Simulation summary

r2SCAN+rVV10 gives TiTa<sub>3</sub>Tc (I4mm, no. 107) a magnetic moment of 0.00 μB/formula unit.
r2SCAN predicts that Cs<sub>5</sub>AuBi<sub>2</sub> (R-3m, no. 166) has a net magnetic moment per formula unit of 0.00 μB.
r2SCAN predicts that CoZn (P4/mmm, no. 123) has a total spin moment per formula unit of 0.00 μB.
PBE predicts that Sc4Ni7Si2 (Pbam) has a magnetic moment of 0.00 μB/formula unit.
r2SCAN gives NaTl-type KTl a net moment of 0.00 μB/formula unit.
r2SCAN+rVV10 predicts that 1T-Nb2CS2 (P-3m1) has a total magnetic moment per formula unit of 0.00 μB.
r2SCAN predicts that Sr3NiZn2Sb4 (P21/m) has a total magnetic moment of 0.00 μB/formula unit.
r2SCAN+rVV10 predicts that FeSn<sub>3</sub>O<sub>3</sub>N (Imm2, no. 44) has a total magnetic moment per formula unit of 0.00 μB.
HSE06 predicts that orthorhombic AgTaO<sub>3</sub> has a total spin moment of 0.00 μB/formula unit.
SCAN predicts that Mn<sub>5</sub>SbAs<sub>4</sub> (Immm, no. 71) (remark: another spin order may be lower) has a net moment per formula unit of 19.97 μB.
r2SCAN+rVV10 gives Rb2Au3Zn3 (P3m1) a total spin moment of 0.00 μB/formula unit.
HSE06+D3 predicts that SrLaPTe (R3m, no. 160) has a magnetic moment of 0.00 μB/formula unit.
PBEsol+SOC gives Sc2MnFeAu8 (I4/mmm) (remark: another spin order may be lower) a magnetic moment per formula unit of 7.16 μB.
r2SCAN gives La<sub>2</sub>Rh<sub>3</sub>Ir<sub>3</sub>B<sub>4</sub> (P6/mmm, no. 191) a magnetic moment of 0.00 μB per formula unit.
r2SCAN gives ZrOs2Si2 (P4/nmm) a total magnetic moment of 0.00 μB per formula unit.
MVS gives MnAl<sub>2</sub>Ga (P4<sub>2</sub>/mnm, no. 136) (remark: other calculations of this phase find no net moment) a net moment of 1.0 μB/formula unit.
PBE gives Sm<sub>3</sub>Tl<sub>4</sub> (R-3, no. 148) (remark: 4f moments left out) a total spin moment of 0.00 μB/formula unit.
r2SCAN gives Th<sub>2</sub>GaAs (R-3m, no. 166) a total magnetic moment per formula unit of 0.00 μB.
r2SCAN gives Na<sub>5</sub>Mg<sub>3</sub>Mn<sub>2</sub>Se<sub>10</sub> (C2/m, no. 12) a total spin moment of 5.67 μB per formula unit.
r2SCAN gives Sr<sub>2</sub>FeWO<sub>6</sub> (Fm-3m, no. 225) (remark: another spin order may be lower) a net moment per formula unit of 4.0 μB.
r2SCAN+D4 gives SbAsBr<sub>5</sub>F<sub>3</sub> (P-1, no. 2) a net magnetic moment of 0.00 μB per formula unit.
r2SCAN gives Ag<sub>3</sub>V<sub>4</sub>O<sub>12</sub> (P1, no. 1) a total magnetic moment of 0.00 μB/formula unit.
r2SCAN gives GdCu<sub>2</sub>Si<sub>2</sub> (I4/mmm, no. 139) a net magnetic moment of 0.00 μB/formula unit.
r2SCAN predicts that Mg<sub>4</sub>AuSn (Pnma, no. 62) has a total magnetic moment per formula unit of 0.00 μB.
SOGGA predicts that MnPt<sub>5</sub> (Cmmm, no. 65) has a net moment of 4.4 μB/formula unit.
r2SCAN gives Li<sub>2</sub>SrZn<sub>2</sub>Si<sub>2</sub> (C2/m, no. 12) a total magnetic moment per formula unit of 0.00 μB.
r2SCAN predicts that NiPd (R-3m, no. 166) has a net magnetic moment of 1.15 μB/formula unit.
r2SCAN gives Li<sub>2</sub>Co<sub>5</sub>Si<sub>4</sub>O<sub>14</sub> (P-1, no. 2) (remark: another spin order may be lower) a net moment of 3.0 μB per formula unit.
PBEsol gives FeCo<sub>7</sub> (P-6m2, no. 187) (remark: doubtful: a reported test of magnetic order or of stability may not show what is said of it) a total spin moment per formula unit of 13.14 μB.
r2SCAN gives Gd<sub>2</sub>CdSb<sub>4</sub> (P-4m2, no. 115) a net moment of 0.00 μB per formula unit.
PBEsol gives spinel GaV<sub>2</sub>O<sub>4</sub> (Fd-3m, no. 227) a net moment per formula unit of 0.00 μB.
r2SCAN gives Sc3Co4Pd2In3 (P-3m1) a magnetic moment of 0.00 μB/formula unit.